Li3AsSe4 (Pmn2_1) by r2SCAN => magnetic moment 0.00 μB per formula unit
HfMgLi2O4 (I-4m2) by r2SCAN => net moment per formula unit 0.00 μB
Ru2CaPbO6 (I-42m) by WC (remark: another spin order may be lower) => total magnetic moment 3.26 μB/formula unit
Ac2Te3O12 (C2/c) by HSE06 => net moment 0.00 μB/formula unit
FeLiCs2Cl6 (Fm-3m) by r2SCAN+rVV10 => net moment m per formula unit 0.00 μB
MgTi2P3O12 (R-3c) by HSE06 (remark: the magnetic order is undecided) => net moment per formula unit 1.00 μB
YMoN2 (Pnma) by r2SCAN => magnetic moment 0.00 μB per formula unit
Sn8CaBa15O32 (Cm) by r2SCANh => magnetic moment 0.00 μB per formula unit
Ru2NiCuO6 (C2/m) by r2SCAN+U => magnetic moment 3.0 μB per formula unit
TlHoSe2 (R-3m) by r2SCAN+SOC (remark: other calculations of this phase find no net moment) => net moment per formula unit 3.93 μB
AgCuLi4Sb2 (P2/m) by r2SCAN+rVV10 => magnetic moment 0.00 μB/formula unit
full-Heusler MnRu2Ge by PBEsol (remark: in its own antiferromagnetic order) => magnetic moment per formula unit 0.00 μB